DFT (LDA) predicts that LiBiZr2S6 (Pmm2) has a cell volume V of 249.4 Å³ and a number of atoms in the cell of 10.
DFT-HSE06 gives Zn3MgNa2K2P4 (Fmm2, #42) a unit cell volume of 1052 Å³, a number of formula units Z of 4 and a volume per atom of 21.91 Å³.